At the r²SCAN, harmonic level, KVO3 (Pbcm) shows a r2SCAN ratio of the top to the bottom of the first phonon gap (1 if gapless) of 1.26, a phonon zero-point energy computed with the r2SCAN functional of 65.8 meV/atom and a r²SCAN-calculated S<sub>vib</sub> at 298 K of 126.0 J/(mol K).

At the r²SCAN, harmonic level, Al<sub>5</sub>Ru<sub>8</sub>Ta<sub>3</sub> (Pm-3m) shows a r2SCAN ratio of the top to the bottom of the first phonon gap (1 if gapless) of 1.14, a phonon zero-point energy computed with the r2SCAN functional of 41.2 meV/atom and a r²SCAN-calculated S<sub>vib</sub> at 298 K of 419 J/(mol K).

At the r²SCAN, harmonic level, NOTi<sub>2</sub> (R-3m) shows a r2SCAN ratio of the top to the bottom of the first phonon gap (1 if gapless) of 1.04, a phonon zero-point energy computed with the r2SCAN functional of 68.2 meV/atom, a r²SCAN-calculated S<sub>vib</sub> at 298 K of 67.6 J/(mol K) and a harmonic vibrational heat capacity per unit volume at 298 K calculated with r2SCAN of 3.26 MJ/(m³·K).

At the r²SCAN, harmonic level, Rh<sub>4</sub>Si<sub>2</sub>Zn (P4/mmm) shows a r2SCAN ratio of the top to the bottom of the first phonon gap (1 if gapless) of 1, a phonon zero-point energy computed with the r2SCAN functional of 40.6 meV/atom and a r²SCAN-calculated S<sub>vib</sub> at 298 K of 189.0 J/(mol K).

At the r²SCAN, harmonic level, Hf<sub>3</sub>N<sub>4</sub>Y (Cmmm) shows a r2SCAN ratio of the top to the bottom of the first phonon gap (1 if gapless) of 1.56, a phonon zero-point energy computed with the r2SCAN functional of 58.9 meV/atom and a r²SCAN-calculated S<sub>vib</sub> at 298 K of 175.2 J/(mol K).

At the r²SCAN, harmonic level, Pd<sub>2</sub>SrTl<sub>2</sub> (Pnma) shows a r2SCAN ratio of the top to the bottom of the first phonon gap (1 if gapless) of 1, a phonon zero-point energy computed with the r2SCAN functional of 16.3 meV/atom and a r²SCAN-calculated S<sub>vib</sub> at 298 K of 248.0 J/(mol K).

At the r²SCAN+rVV10, harmonic level, BiNaSe<sub>2</sub> (R-3m) shows a r2SCAN ratio of the top to the bottom of the first phonon gap (1 if gapless) of 1, a phonon zero-point energy computed with the r2SCAN functional of 20.9 meV/atom and a r²SCAN-calculated S<sub>vib</sub> at 298 K of 171.2 J/(mol K).

According to r²SCAN, harmonic, Ni<sub>20</sub>P<sub>6</sub>Ti<sub>3</sub> (Fm-3m) has a r2SCAN ratio of the top to the bottom of the first phonon gap (1 if gapless) of 1.31, a phonon zero-point energy computed with the r2SCAN functional of 41.7 meV/atom and a r²SCAN-calculated S<sub>vib</sub> at 298 K of 844 J/(mol K).